Calculated properties

tantalum niobium nitride (TaNbN₂) (C2) | PET-OMat-S (machine-learned potential) | cell volume 264.8 Å³ | number of formula units Z 6